DFT results

At the r²SCAN+rVV10 level, monoclinic Na₂InAlSn₄ (P2₁, no. 4) shows a conventional cell volume of 452.3 Å³, a number of formula units Z of 2 and a volume per atom of 28.27 Å³.

According to HSEsol+SOC, monoclinic CsAgO₂ (C2/c, no. 15) has a unit-cell volume of 379.3 Å³ and a number of atoms in the cell of 16.

According to r²SCAN, cubic PtBe (Pm3̄m, no. 221) has a volume of the conventional unit cell (2 atoms) of 22.66 Å³ and a volume per atom of 11.33 Å³.

According to MACE-MPA-0 (machine-learned potential), tetragonal TaVMn₄Ga₂ (I4/mmm, no. 139) has a unit cell volume of 211.7 Å³ and a number of formula units Z of 2.

At the r²SCAN level, tetragonal Ba₂AgScO₄ (P4/mmm, no. 123) shows a unit cell volume (8 atoms) of 142.9 Å³ and a volume per atom of 17.86 Å³.

According to r²SCAN, Y3Fe4Rh2Ge2Si4 (I4/mmm) has a volume of the conventional unit cell of 488.7 Å³, a number of formula units Z of 2 and a volume per atom of 16.29 Å³.

At the r²SCAN+rVV10 level, orthorhombic Sb₃S₄ (Pnma, no. 62) shows a volume of the conventional unit cell (56 atoms) of 1478 Å³.

According to r²SCAN, CaBe (Pmma) has a unit cell volume (Z = 2) of 104.0 Å³.

At the r²SCAN level, rhombohedral LaAlO₃ (R3̄, no. 148) shows a cell volume (hexagonal axes, Z = 6) of 374.1 Å³.

At the r²SCAN+U level, rhombohedral Na₂MgMnF₆ (R3, no. 146) shows a unit cell volume (hexagonal axes) of 366.9 Å³ and a number of formula units Z of 3.

According to rev-vdW-DF2, trigonal W₂S₃Se (P3m1, no. 156) has a unit cell volume of 111.6 Å³ and a number of atoms in the cell of 6.

At the r²SCAN+SOC level, tetragonal Cs₂AlH₅ (P4/mmm, no. 123) shows a volume of the unit cell of 159.2 Å³ and a number of atoms in the cell of 8.